First-principles data

- SnNbRu₂ (#139): r2SCAN average atomic basin volume of ruthenium from Bader analysis 17.7 Å3, average atomic basin volume of niobium from Bader analysis 13.2 Å3, average atomic basin volume of tin from Bader analysis 15.9 Å3
- Ba₃Te₂Se (#71): HSE06 calculated smallest valence-to-conduction band separation at the same k-point 2.64 eV, calculated band gap including spin-orbit coupling 2.10 eV, calculated SOC-corrected minimum direct gap 2.50 eV
- Gd5Ge3O (P63/mcm): r2SCAN E_f -1.4 eV atom⁻¹
- In₂PbTl₂I₆ (#12): r²SCAN+rVV10 per-atom electron population of the occupied Tl(6s) states 2.0, mean energy of the filled thallium 6s states measured from the valence band edge -4.66 eV, per-atom electron population of the occupied Tl(6p) states 1.0, per-atom electron population of the occupied Pb(6s) states 2.0, mean energy of the filled lead 6s states measured from the valence band edge -7.69 eV, per-atom electron population of the occupied Pb(6p) states 1.6
- Ga₂MgTe₄ (#82): Boltzmann equation in r²SCAN off-diagonal share of the lattice thermal conductivity at room temperature from r2SCAN Boltzmann transport 1.00 %, κL,max/κL,min at room temperature (r2SCAN, BTE) 1.42, lattice thermal conductivity along the least conductive direction at room temperature (BTE, r2SCAN) 3.92 W/mK, r2SCAN BTE mode-averaged phonon linewidth normalized by frequency at room temperature 0.84 %, average lattice thermal conductivity at room temperature from the Boltzmann transport equation with r2SCAN 4.47 W/mK, average lattice thermal conductivity at room temperature for a grain size of 20 nm (r2SCAN) 1.26 W/mK
- Ra₂AsBr (#166): r²SCAN+rVV10 nearest-neighbour bond length d(Ra–As) 3.34 Å, nearest-neighbour bond length d(Ra–Br) 3.61 Å
- cubic ZnSe(110) on a mullite-type Bi₂Al₄O₉(010) substrate: r²SCAN+rVV10 W_sep 0.378 J m-2, shortest interatomic distance across the interface 1.99 Å, interface dipole 1.32 eV
- HfSiOxNy glass (Hf:Si = 62:38, O:N = 63:37): r²SCAN+rVV10 (remark: a learned potential made the glass; this method failed its lab check; its conductivities tend to be low) thermal conductivity (Allen-Feldman, 600 K) 0.825 W/mK